Calculated properties

Task: estimate the B3LYP result for AlKSe2 [I4/mcm, no. 140].
Answer: calculated energy band gap 4.3 eV

Q: What does hybrid DFT (HSE06) give for a random alloy of SnSe1.939O0.061 [P-3m1]?
A: The bandgap calculated with spin–orbit coupling (SOC) is 1.26 eV, the smallest vertical energy gap at the Brillouin-zone points calculated is 2.03 eV, the calculated bandgap bowing coefficient b is 5.20 eV and the SOC-corrected bandgap bowing parameter is 4.45 eV.